Calculated properties

formula	symmetry	theory	result
La₂FeAlO₆	R-3, No. 148	r²SCAN+U	n(Al 3p) per atom summed over filled states 0.6; occupied Al 3p band center relative to the valence band maximum -3.94 eV; n(O 2p) per atom summed over filled states 5.0; occupied O 2p band center relative to the valence band maximum -2.37 eV
(NH₃OH)C₃H₂O₂N₉	P1, No. 1	r²SCAN+rVV10	n(N 2p) per atom summed over filled states 3.1; occupied N 2p band center relative to the valence band maximum -5.52 eV
ZrAuSn₂	P4/mmm, No. 123	r2SCAN	n(Zr 4d) per atom summed over filled states 3.3; mean energy of the filled zirconium 4d states measured from the Fermi level -2.51 eV; n(Au 5d) per atom summed over filled states 9.6; mean energy of the filled gold 5d states measured from the Fermi level -5.05 eV; n(Sn 5s) per atom summed over filled states 1.5; mean energy of the filled tin 5s states measured from the Fermi level -7.72 eV
SrYbCd₂Bi₄	I4mm, No. 107	r²SCAN+rVV10	n(Yb 5d) per atom summed over filled states 1.9; n(Yb 4f) per atom summed over filled states 13.8; mean energy of the filled ytterbium 4f states measured from the Fermi level -0.26 eV; n(Cd 4d) per atom summed over filled states 10; mean energy of the filled cadmium 4d states measured from the Fermi level -9.52 eV; n(Bi 6s) per atom summed over filled states 1.8